DFT results

According to r2SCAN, SrAu4Ge3 in P4/mmm has a L* value of 79, a CIELAB a* of 1, a CIELAB yellow-blue coordinate b* of 1 and a C* of 2.
At the r2SCAN level, CuLi2Sb in F-43m, no. 216 shows a calculated density of 5.30 g/cc, an energy above the convex hull of competing phases of 33 meV/atom and a cohesive energy of 2.87 eV per atom.
At the r2SCAN level, C2FeLaMn in I-4m2, no. 119 shows an electric field gradient (EFG) V_zz at lanthanum nuclei of -18.4 ×10²¹ V/m², a quadrupole asymmetry parameter for lanthanum of 0.00, a La quadrupolar coupling magnitude of 91.8 MHz, a highest nuclear quadrupole resonance frequency of lanthanum of 19.7 MHz, an electric field gradient (EFG) V_zz at manganese nuclei of 4.14 ×10²¹ V/m² and a quadrupole asymmetry parameter for manganese of 0.00.
At the r2SCAN level, AlBiGa in P21/m, no. 11 shows an interband part of Im ε(ω) at a photon energy of 3 eV of 16 and an interband part of Im ε(ω) at a photon energy of 5 eV of 4.7.
According to rev-vdW-DF2, MnIr3O8 in R-3m (+2% uniaxial strain along [11-20], other dimensions held) has a density of states within about 0.4 eV of the Fermi energy of 0.698 states/eV per atom, a spin polarization around the Fermi energy of 1.33 %, a maximum local spin moment of 2.867 μB, a strain energy E_s of 3.929 meV/atom and an axial stress under uniaxial loading (tensile positive) of 5.909 GPa.
According to PBEsol+U+SOC, AlGd2Rh3 in R-3m, no. 166 (under 5 GPa pressure) has a magnetic moment of 2.36 μB/atom.
At the r2SCAN+rVV10 and r2SCAN level, orthorhombic S2Si shows a conduction-band Fröhlich electron–phonon coupling constant of 0.697, a polaron binding energy E_pol (electron) of 48 meV, a polaronic electron mass of 1.0 m_0, a Fröhlich coupling constant α for holes of 0.915, a hole polaron stabilization energy of 62 meV and a polaronic hole mass of 2.0 m_0.
At the r2SCAN level, I2MgO2Sr2 in C2/m, no. 12 ((001)-plane biaxial strain: -1%) shows a theoretical direct band gap of 4.116 eV.
At the r2SCAN level, KBiF4 in P4/mmm shows a shear modulus of 30 GPa and a Young's modulus of 77 GPa.
At the r2SCAN level, Mg3Rh4W in I4/mmm, no. 139 shows a ΔH_f of -0.47 eV per atom.
According to r2SCAN+D3(BJ), AsIS in P21/m, no. 11 (keeping the AsSBr lattice) has a minimum optical phonon frequency ω_min at the Γ point (imaginary modes negative) of 45.76 cm-1.
At the PBEsol level, Ga_Si in B2Fe5Si in Fmmm, no. 69 (1/4 substitution) shows a ΔE_sub of 1.26 eV.
According to r2SCAN + SOC, AgGa5Te8 in C2, no. 5 (remark: The undoped crystal's own electrons and holes change the coefficient by 10 μV/K or more up to 10¹⁸ per cm³ at 300 K, up to 10¹⁹ at 600 K and up to 10²⁰ at 900 K, and the second set's often at heavier doping and lower temperature too. Those values, of which some even have their sign reversed, hang on the gap, and on giving electrons and holes the same relaxation time. r2SCAN usually makes a gap too narrow. HSE06 gives these bands a gap of 0.56 eV) has an electrical conductivity per relaxation time σ/τ of the undoped material in its most conductive direction at 300 K of 0.020 ×10¹⁸ per Ω m s, an electrical conductivity per relaxation time σ/τ of the undoped material in its most conductive direction at 600 K of 0.43 ×10¹⁸ per Ω m s, an electrical conductivity per relaxation time σ/τ of the undoped material in its most conductive direction at 900 K of 1.6 ×10¹⁸ per Ω m s, a σ_2/τ (undoped, 300 K) of 0.015 ×10¹⁸ per Ω m s, a σ_2/τ (undoped, 600 K) of 0.32 ×10¹⁸ per Ω m s and a σ_2/τ (undoped, 900 K) of 1.3 ×10¹⁸ per Ω m s.
According to r2SCAN+rVV10, I6NpPu in C2/c, no. 15 has a ΔH_f of -1.39 eV per atom.
At the r2SCAN level, Ca3RhSr in P-1, no. 2 shows a bulk elastic modulus of 21 GPa.
According to r2SCAN, Cu2LaO4 in C2/c, no. 15 has a density-of-states mass of conduction electrons of 1.9 m_0, an effective density of states in the conduction band at 300 K of 6.5e+19 cm⁻³, an energy difference from the first conduction band to the next with the same spin of 0.45 eV, an effective mass of holes of 4.4 m_0, a m*_DOS,h of 5.4 m_0 and an effective density of states at the valence band edge at 300 K of 3.1e+20 cm⁻³.